Simulation summary

Task: estimate the r²SCAN result for Li18Rh4Be3H15 (No. 107).
Answer: formation energy -0.43 eV per atom

Q: What does revTPSS give for CaFe2Si2 (No. 139)?
A: The formation energy is -0.43 eV per atom.

Task: estimate the SevenNet-l3i5+D3(BJ) (machine-learned potential) result for LuBiO2I2 (No. 99).
Answer: formation energy -2.06 eV per atom

Q: What does r2SCAN+U give for V4Mo2O13 (P1)?
A: The formation energy is -2.18 eV per atom.

Task: estimate the LDA result for Ga2Sn4BiAs (No. 39) (remark: doubtful: it includes the strain energy of another functional's geometry).
Answer: formation energy 0.05 eV per atom

Q: What does r²SCAN give for Cs4(O2)6Cl (No. 204)?
A: The formation energy is -0.73 eV per atom.

Q: What does LDA give for CdHgC2N4 (No. 164) (3 + 3 superlattice) (remark: doubtful: it includes the strain energy of another functional's geometry)?
A: The formation energy is 0.14 eV per atom.

Q: What does HSE06 give for TaNbAl (I4mm) (remark: doubtful: it includes the strain energy of another functional's geometry)?
A: The formation energy is -0.20 eV per atom.

Q: What does r2SCAN+U give for brownmillerite-type Ca2FeGaO5?
A: The formation energy is -2.60 eV per atom.

Q: What does r²SCAN give for Sc4Sb3Se (No. 25)?
A: The formation energy is -1.28 eV per atom.

Q: What does r²SCAN give for Sr2Mg12Zn7 (No. 174)?
A: The formation energy is -0.11 eV per atom.

Task: estimate the SevenNet-0 (machine-learned potential) result for TaMo (No. 38).
Answer: formation energy -0.21 eV per atom

Q: What does r²SCAN give for LuAu2 (No. 139)?
A: The formation energy is -0.92 eV per atom.

Task: estimate the MACE-MPA-0 (machine-learned potential) result for Ni10Au2In3Bi (Pmmm).
Answer: formation energy 0.02 eV per atom

Q: What does r2SCAN+rVV10 give for TiSb2 (No. 62)?
A: The formation energy is -0.38 eV per atom.

Task: estimate the r2SCAN+rVV10 result for Ag2ZrTe3 (P21/m).
Answer: formation energy -0.53 eV per atom

Q: What does r²SCAN give for Bi3O2(PO4)2 (P-1)?
A: The formation energy is -1.84 eV per atom.

Q: What does r²SCAN give for Li3YS3 (No. 148)?
A: The formation energy is -1.84 eV per atom.

Q: What does r²SCAN give for Mn2Al2O7 (No. 2)?
A: The formation energy is -2.58 eV per atom.

Q: What does r²SCAN give for Ga4N2AsSb (No. 25)?
A: The formation energy is -0.06 eV per atom.

Task: estimate the r2SCAN+rVV10 result for Pd3Te8 (No. 148).
Answer: formation energy -0.25 eV per atom

Q: What does BEEF-vdW give for Ir2Al2Ge (No. 164)?
A: The formation energy is -0.54 eV per atom.

Task: estimate the r2SCAN+U result for a substitutionally disordered alloy of (VxRh1−x)2O3 (x = 0.75) (No. 15).
Answer: formation energy -2.13 eV per atom

Q: What does r²SCAN give for SrLaPd4In2 (No. 187)?
A: The formation energy is -0.77 eV per atom.